compound	symmetry	theory	log moment slope with log volume	hydrostatic bulk modulus [GPa]	measured
Al1 Ca5 Zn2	I4/mcm	r²SCAN	-0.88	30.7	-
N8 Ti7 V1	Fm-3m	r²SCAN	1.82	288	-
Ir1 Mn1 P1	Pnma	r²SCAN	0.88	161	-
B6 Eu1	Pm-3m	r²SCAN	0.07	157	bulk modulus = 157 GPa (single crystal, 298 K, X-ray compression)
Mn1 Ru5 Ta6	Immm	r²SCAN	3.55	253	-
Sc1 Se4 Ti2	C2/m	r²SCAN	1.15	65.9	-
Al1 Cr2	I4/mmm	r²SCAN	1.62	117	-
Al1 Mn1 Ni4	C2/m	r²SCAN	0.90	180	-